Calculated properties

Within GGA-PBEsol, BaSrCa2Sb2O (No. 107) (-3.6% biaxial strain in (001), no Poisson relaxation) is found to have a calculated minimum direct band gap of 0.289 eV.
Mn9Co4Po3 (No. 65) was studied in r²SCAN, where its atomic volume equals 18.6 Å³ per atom.
Im-3m W(100) on I-4m2 KGa3(112) was studied in r²SCAN+rVV10 with HSE06 band edges (remark: this method failed a lab check: a barrier's change between two metals on one substrate), where its electron Schottky barrier equals 0.49 eV and its hole Schottky barrier equals 0.03 eV.
A Li_Zn center in melilite-type Ba2ZnGe2O7 (at the defect's most favorable μ limit) was studied in r²SCAN with HSE06 band edges, where its formation energy at the VBM for charge state +1 equals 1.68 eV, its formation energy at the VBM for charge state 0 equals 1.94 eV and its formation energy at the VBM for charge state -1 equals 3.08 eV.
Within r²SCAN+U, Sr5Mn5O13 (P4/m) is found to have a F_vib including zero-point energy at 50 K of 58 meV atom⁻¹, a F_vib including zero-point energy at 100 K of 57 meV atom⁻¹, a F_vib including zero-point energy at 200 K of 47 meV atom⁻¹, a F_vib including zero-point energy at 298 K of 29 meV atom⁻¹, a F_vib including zero-point energy at 600 K of -63 meV atom⁻¹ and a F_vib including zero-point energy at 1000 K of -242 meV atom⁻¹.
orthorhombic SrSn(010)/orthorhombic AlO2H(100) was studied in r²SCAN+rVV10, where its d_min (film–substrate) equals 2.57 Å and its interfacial dipole equals 0.22 eV.
Within r²SCAN+rVV10, BaDyAuSe3 (Cmcm) (remark: 4f moments left out) is found to have a net magnetic moment μ of 0.00 Bohr magnetons per atom.
Within r²SCAN, Y8RhGa2 (No. 12) is found to have a shortest Y–Rh bond length of 2.90 Å and a shortest Y–Ga bond length of 2.97 Å.